Simulation summary

## PtCuAl2 in Cm
DFT-PBE results
unit-cell volume (8 atoms): 114.9 Å³